DFT results

[DFT (PBE)] GeSiO4 in P21: volume of the unit cell = 192.1 Å³, number of formula units Z = 2
[hybrid DFT (HSE06)] Cu3IrMg4 in P4/mmm, No. 123: cell volume = 123.2 Å³, number of atoms in the cell = 8
[DFT (r2SCAN)] PtZr2Hf in P4/mmm, No. 123: unit-cell volume = 81.60 Å³, number of formula units Z = 1
[SevenNet-l3i5 (machine-learned potential)] Co6ZrGe3Si3 in P-6m2, No. 187: volume of the unit cell = 164.4 Å³, number of formula units Z = 1
[DFT (PBEsol)] InY2CaN in P4/mmm, No. 123: unit cell volume = 109.7 Å³, number of formula units Z = 1
[PET-OMat-S (machine-learned potential)] ZnHg2BeTe4 in R3m, No. 160: volume of the unit cell (hexagonal axes) = 752.1 Å³, number of atoms in the cell = 24
[DFT (r2SCAN)] Sc2ZnSe4 in P63mc, No. 186: unit-cell volume = 665.6 Å³, number of atoms in the cell = 28, volume per atom = 23.77 Å³
[hybrid DFT (HSE06)] Al3CrCd2O8 in R-3m, No. 166: cell volume V (hexagonal axes, 42 atoms) = 450.1 Å³
[PET-OMat-S (machine-learned potential)] In2TlP3 in I-4m2, No. 119: unit cell volume (12 atoms) = 325.6 Å³
[DFT (r2SCAN)] Pd4ScCa2Ge3 in P-4m2, No. 115: unit cell volume = 193.1 Å³, number of formula units Z = 1, volume per atom = 19.31 Å³
[DFT (r2SCAN)] InRu2Th2 in P4/mbm, No. 127: conventional cell volume = 224.1 Å³, number of formula units Z = 2, volume per atom = 22.41 Å³
[PET-OMat-S (machine-learned potential)] PbGeSi4N8 in I-4, No. 82: cell volume = 314.5 Å³, number of atoms in the cell = 28, volume per atom = 11.23 Å³
[DFT (r2SCAN)] CdSnSe2 in R3m, No. 160: volume of the unit cell (hexagonal axes, Z = 3) = 354.2 Å³, volume per atom = 29.51 Å³
[DFT (PBEsol)] Ga4PSb3 in Pmm2: unit cell volume (8 atoms) = 209.6 Å³
[DFT (r2SCAN)] ZrPtCu in Pnma: cell volume V (12 atoms) = 198.2 Å³
[optB88-vdW] LaNb2Ir2 in Fmmm: cell volume V = 429.7 Å³, number of atoms in the cell = 20
[vdW-DF3-opt2] GeO2 (germania) in Pna21, No. 33: volume of the unit cell = 177.8 Å³, number of formula units Z = 4
[hybrid DFT (HSE06)] Al3PdZr2 in R-3m, No. 166: cell volume (hexagonal axes, 18 atoms) = 311.3 Å³
[hybrid DFT (HSE06)] RhPt3Zn4 in P4/mmm: unit cell volume = 111.7 Å³, number of formula units Z = 1
[hybrid DFT (HSE06)] AlW2 in I4/mmm, No. 139: conventional cell volume (Z = 2) = 92.84 Å³
[DFT (r2SCAN)] BaCaFeN2 in C2/m: unit cell volume (Z = 4) = 393.4 Å³
[optB86b-vdW] Rb2CuCl4 (rubidium tetrachlorocuprate) in Cmce, No. 64: unit cell volume (Z = 4) = 774.5 Å³
[rev-vdW-DF2] MoWSTe3 in Pm, No. 6: volume of the unit cell (12 atoms) = 284.6 Å³
[PET-OMat-S (machine-learned potential)] PdBr2 in Pa-3: conventional cell volume = 279.5 Å³, number of formula units Z = 4, volume per atom = 23.29 Å³
[PBE+D3(BJ)] Ga2AlIn3S3Se3 in Cm, No. 8: unit cell volume (48 atoms) = 1210 Å³
[r2SCAN+U] CrCaP2O7 in P-1, No. 2: volume of the unit cell = 262.0 Å³, number of formula units Z = 2
[DFT (PBE)] cubic copper chromite: volume of the conventional unit cell (56 atoms) = 586.0 Å³, volume per atom = 10.46 Å³
[MACE-MPA-0 (machine-learned potential)] Li2HfO3 (lithium hafnate) in Immm, No. 71: unit-cell volume (Z = 2) = 119.7 Å³
[HISS] Al5Co4W in P4/mmm, No. 123 (remark: doubtful): unit cell volume (10 atoms) = 122.3 Å³, volume per atom = 12.23 Å³
[hybrid DFT (HSE06)] Pb2Sb2O4IBr in Pm, No. 6: unit cell volume = 243.8 Å³, number of formula units Z = 1
[DFT (r2SCAN)] TlCl in P-6m2: unit cell volume (Z = 3) = 198.9 Å³, volume per atom = 33.15 Å³
[DFT (r2SCAN)] Co3Fe2 in C2/m, No. 12: conventional cell volume = 112.9 Å³, number of formula units Z = 2